{"compound": "Au₃In", "space_group": "Pm3̄m", "method": "optB86b-vdW", "unit cell volume (Z = 1) [Å³]": 73.82, "volume per atom [Å³]": 18.45}
{"compound": "MgPd₂Cu", "space_group": "Fm3̄m", "method": "DFT (LDA)", "unit cell volume (Z = 4) [Å³]": 216.1}
{"compound": "Gd₂NiP₂", "space_group": "P6₃/mmc", "method": "DFT (r2SCAN)", "unit cell volume [Å³]": 196.3, "number of atoms in the cell": 10}
{"compound": "Y₆ScAlN₈", "space_group": "C2/m", "method": "DFT (LDA)", "unit cell volume (32 atoms) [Å³]": 412.1}
{"compound": "TiAu₄", "space_group": "I4/m", "method": "hybrid DFT (HSE06)", "unit cell volume [Å³]": 168.8, "number of atoms in the cell": 10}
{"compound": "Ta₅W₂", "space_group": "R3̄m", "method": "DFT (PBEsol)", "unit cell volume (hexagonal axes) [Å³]": 357.0, "number of formula units Z": 3, "volume per atom [Å³]": 17.00}
{"compound": "Ca₂InSb", "space_group": "Amm2", "method": "DFT (PBEsol)", "unit cell volume [Å³]": 234.3, "number of atoms in the cell": 8}
{"compound": "Sc₃In₂GaN₆", "space_group": "R3", "method": "DFT (PBEsol)", "unit cell volume (hexagonal axes) [Å³]": 509.8, "number of formula units Z": 3}
{"compound": "Au₃AlGa₂O₆", "space_group": "C2/m", "method": "DFT (r2SCAN)", "unit cell volume (24 atoms) [Å³]": 282.3}
{"compound": "Li₂UF₈", "space_group": "I4/mmm", "method": "DFT (PBEsol)", "unit cell volume [Å³]": 273.1, "number of atoms in the cell": 22}
{"compound": "LiLaGe", "space_group": "Pnma", "method": "hybrid DFT (HSE06)", "unit cell volume (12 atoms) [Å³]": 278.0, "volume per atom [Å³]": 23.17}
{"compound": "VAu", "space_group": "Cmmm", "method": "AM05", "unit cell volume [Å³]": 119.4, "number of atoms in the cell": 8}
{"compound": "μ-phase Ta₇Fe₆", "method": "DFT (PBEsol)", "unit cell volume (hexagonal axes) [Å³]": 551.5, "number of formula units Z": 3, "volume per atom [Å³]": 14.14}
{"compound": "Hf3ZrRu4", "space_group": "C2/m", "method": "PET-OMAD-S (machine-learned potential)", "unit cell volume (32 atoms) [Å³]": 530.5}
{"compound": "Hf₂TiRh₉", "space_group": "P3̄m1", "method": "PET-OMAD-S (machine-learned potential)", "unit cell volume [Å³]": 172.5, "number of atoms in the cell": 12}
{"compound": "Ti8NbGa2SbH3", "space_group": "P4/mmm", "method": "DFT (PBEsol)", "unit cell volume (Z = 1) [Å³]": 199.2}
{"compound": "CaMnAs", "space_group": "P4/nmm", "method": "r2SCAN+D3(BJ)", "remark": "doubtful", "unit cell volume (6 atoms) [Å³]": 122.6}
{"compound": "fluorite magnesium difluoride", "method": "rSCAN", "unit cell volume [Å³]": 117.1, "number of atoms in the cell": 12}
{"compound": "Zr₂WCr₂Mo", "space_group": "C2/m", "method": "MACE-MPA-0 (machine-learned potential)", "unit cell volume (12 atoms) [Å³]": 202.2, "volume per atom [Å³]": 16.85}
{"compound": "GaAlAs2", "space_group": "Pmn21", "method": "PET-OMat-S (machine-learned potential)", "unit cell volume [Å³]": 189.4, "number of formula units Z": 2, "volume per atom [Å³]": 23.67}
{"compound": "K₃GdF₆", "space_group": "P2₁/c", "method": "optB88-vdW", "unit cell volume [Å³]": 377.4, "number of atoms in the cell": 20}
{"compound": "Fe₂CoGe", "space_group": "P4/mmm", "method": "hybrid DFT (HSE06)", "remark": "doubtful", "unit cell volume [Å³]": 51.34, "number of formula units Z": 1, "volume per atom [Å³]": 12.84}
{"compound": "Cd₈La₂LiZn", "space_group": "Pmm2", "method": "PET-OMAD-S (machine-learned potential)", "unit cell volume [Å³]": 268.9, "number of atoms in the cell": 12}
{"compound": "Y4SnWS2", "space_group": "P2/m", "method": "HSE03", "unit cell volume [Å³]": 188.6, "number of atoms in the cell": 8, "volume per atom [Å³]": 23.58}